Simulation summary

Crystal & Symmetry & Method & Result \\
\hline
C18H42O2OsP2 & P-1, triclinic & HSE06 & calculated minimum direct band gap 3.65 eV; bandgap calculated with spin–orbit coupling (SOC) 3.49 eV; calculated minimum direct band gap with spin-orbit coupling 3.49 eV \\
W3TeSe5 & Cmc21, orthorhombic & HSE06 & calculated minimum direct band gap 1.69 eV; bandgap calculated with spin–orbit coupling (SOC) 1.28 eV \\
Sr2YWO6 & C2/m, monoclinic & r2SCAN+U & bulk modulus K 149 GPa \\
La2AcGaN4 & Cmcm, orthorhombic & r²SCAN & 2p orbital population per N atom (occupied states) 4.0; barycentre of the filled part of the N 2p band referenced to the valence band edge Ev -1.66 eV \\